* tetragonal VMn<sub>2</sub>Pd<sub>9</sub> [P4/mmm]: r²SCAN D(E<sub>F</sub>) 0.73 per eV per atom
* rhombohedral Na<sub>4</sub>LiPa<sub>3</sub>Te<sub>8</sub> [R-3m]: HSE06 calculated E<sub>g</sub> (one spin channel) 2.03 eV
* orthorhombic LaGaSb<sub>2</sub> [C222<sub>1</sub>]: r²SCAN+rVV10 wavelength of the reflectance dip 650 nm, reflectance at the dip minimum 47 %
* trigonal Rh<sub>2</sub>In<sub>2</sub>Sn [P-3m1]: r²SCAN calculated E<sub>g</sub> 0.0 eV
* In2GaAs3 [P3m1]: r²SCAN unit cell dimension a 4.217 Å, length of lattice vector c 10.36 Å, mass density 5.455 g/cm^3, average nearest-neighbour interatomic distance 2.547 Å
* monoclinic TiSn<sub>9</sub>O<sub>20</sub> [C2/m], Sn-site Al, site 2c at 0 0 0.5: r²SCAN with HSE06 band edges (remark: further charges may be stable) FWHM at room temperature of the luminescence from electron capture by a centre of charge 0 0.71 eV
* Pm-3m CsPbF3(110) on P63mc CdS(11-20): r²SCAN+rVV10 separation work 0.47 J/m², shortest interatomic distance across the interface 2.24 Å, interfacial dipole -1.49 eV
* tetragonal TiZn [P4/nmm]: PBEsol lowest Γ-point phonon frequency excluding acoustic modes (imaginary reported as negative) 129.7 cm⁻¹
* Cr3Zr on amorphous SiO2: r²SCAN with HSE06 band edges (remark: a learned potential made the glass; doubtful) p-type Schottky barrier 5.484 eV
* rhombohedral YCdInO<sub>4</sub> [R3m]: PBEsol (remark: doubtful) reciprocal of the direction-averaged inverse hole effective mass 1.878 m_0
* CoPt9Zn2 [P4/mmm]: r²SCAN D(E<sub>F</sub>) 0.72 per eV per atom
* trigonal ZrMoSe<sub>3</sub>Te [P3m1]: rVV10 lowest Γ-point phonon frequency excluding acoustic modes (imaginary reported as negative) 19.64 cm⁻¹
* rhombohedral Co<sub>5</sub>AlO<sub>8</sub> [R-3m], at 600 K: r²SCAN+U third-order force as a percentage of the second-order force for classical thermal displacements 19, 4ph percentage of the scattering rate of heat-carrying modes 5, Wigner coherence term as a percentage of total κ<sub>L</sub> 2
* cubic Ca<sub>2</sub>Au<sub>6</sub>Ge [Fm-3m]: r²SCAN calculated E<sub>g</sub> 0.0 eV
* hexagonal Mg<sub>2</sub>MnNi<sub>3</sub> [P6<sub>3</sub>/mmc]: r²SCAN colour parameter L* 80, CIE a* 3, CIELAB b* 5, CIELAB chroma C* 5
* Ti5AlC2 [P-6m2]: PET-OMAD-S (machine-learned potential) (remark: without LO-TO splitting) top zone-centre optical mode 650 cm⁻¹
* tetragonal Ba<sub>2</sub>Si<sub>2</sub>Te [I-42d]: r²SCAN mass density 3.81 g/cm^3, E<sub>coh</sub> per atom 4.09 eV per atom
* Tl2Cd23Be5S30 [P1]: r²SCANh cell volume per atom 23 Å3/atom
* amorphous Si95Al5 oxynitride with 33% N: r²SCAN+rVV10 (remark: a learned potential made the glass; this method failed its lab check; its conductivities tend to be low) κ<sub>AF</sub> at 100 K 0.434 W/(m·K), κ<sub>AF</sub> at 150 K 0.654 W/(m·K), κ<sub>AF</sub> at 200 K 0.815 W/(m·K), κ<sub>AF</sub> at 250 K 0.935 W/(m·K), κ<sub>AF</sub> at 400 K 1.15 W/(m·K), κ<sub>AF</sub> at 500 K 1.23 W/(m·K)
* Ca2GeSiN4 [I-4]: r²SCAN elastic constant C<sub>11</sub> 334 GPa, elastic constant C<sub>12</sub> 73.3 GPa, elastic constant C<sub>13</sub> 105 GPa, elastic constant C<sub>33</sub> 129 GPa, elastic constant C<sub>44</sub> 104 GPa, elastic constant C<sub>66</sub> 35.6 GPa
* cubic WMo<sub>3</sub> [Pm-3n]: r²SCAN W 5d contribution to N(E<sub>F</sub>) in states per eV per W atom 0.33, Mo 4d contribution to N(E<sub>F</sub>) in states per eV per Mo atom 0.43
* tetragonal Ta<sub>3</sub>Mo<sub>2</sub>Fe [P4/mmm]: PBEsol elastic modulus C<sub>13</sub> 156.6 GPa, elastic modulus C<sub>33</sub> 415.3 GPa, elastic modulus C<sub>44</sub> 64.36 GPa, largest atomic spin magnetic moment 0.956 μ_B, polycrystalline Poisson's ratio ν (Hill average) 0.343, longitudinal wave speed c<sub>L</sub> in a polycrystal 5.032 km/s
* Au4Sn3 [I-43d]: r²SCAN Drude plasma frequency 5.62 eV, root-mean-square Fermi velocity 8.04 ×10⁵ m/s, ρλ 13.5 ×10⁻¹⁶ Ω m²
* tetragonal Cd<sub>3</sub>Pt<sub>4</sub>Ag [I4/mmm]: r²SCAN lowest Γ-point phonon frequency excluding acoustic modes (imaginary reported as negative) 69.18 cm⁻¹
* monoclinic Pb<sub>2</sub>CdUO<sub>6</sub> [P2<sub>1</sub>/c]: r²SCAN + spin-orbit coupling undoped Seebeck coefficient α at 900 K (scattering rate ∝ DOS) 936 μV/K
* trigonal SrSn<sub>2</sub>Se<sub>3</sub> [P-3m1]: r²SCAN formation energy per atom -1.0 eV per atom
* orthorhombic ZrSe<sub>3</sub> [Cmcm], valence-band holes: r²SCAN + spin-orbit coupling (remark: The undoped crystal's own electrons and holes change the coefficient by 10 μV/K or more up to 10¹⁹ per cm³ at 600 K and up to 10²⁰ at 900 K, and the second set's often at heavier doping and lower temperature too. Those values, of which some even have their sign reversed, hang on the gap, and on giving electrons and holes the same relaxation time. r2SCAN usually makes a gap too narrow) S (900 K, doping 1e+18 cm⁻³) -202 μV/K, S (900 K, doping 1e+19 cm⁻³) -13 μV/K, S (900 K, doping 1e+20 cm⁻³) 271 μV/K, S (900 K, doping 1e+21 cm⁻³) 123 μV/K
* rock-salt MnSe: HSE06 calculated E<sub>g</sub> 2.3 eV [measured: band gap 2.5 eV (NaCl type)]
* K2SnCl6 [P21/c], holes: HSE06 + spin-orbit coupling S (900 K, doping 1e+18 cm⁻³) 841 μV/K, S (900 K, doping 1e+19 cm⁻³) 643 μV/K, S (900 K, doping 1e+20 cm⁻³) 444 μV/K, S (900 K, doping 1e+21 cm⁻³) 248 μV/K
* triclinic C<sub>10</sub>H<sub>10</sub>BiBr<sub>5</sub>N<sub>2</sub> [P-1]: r²SCAN+rVV10 shifted to the HSE06 gap calculated onset energy in excess of the band gap E<sub>g</sub> 0.35 eV, direct-transition absorption onset at α = 10 × 10⁴ cm⁻¹ 4.38 eV, direct optical absorption coefficient α at λ = 589 nm 0.00 per μm, ideal solar cell efficiency η (thickness L = 0.5 μm, direct absorption) 10.1 %
* tetragonal Ta<sub>4</sub>MoC<sub>4</sub> [I4/m], (001) surface plane: learned potential, on a structure that it relaxed and DFT didn't adsorption energy of CO predicted by a machine-learned interatomic potential on its own optimized structure, with no DFT optimization -1.79 eV
* MgGeO<sub>3</sub> ilmenite, missing Ge atom, in the growth that favours it most: r²SCAN with HSE06 band edges defect formation energy with E<sub>F</sub> halfway between the VBM and CBM 6.77 eV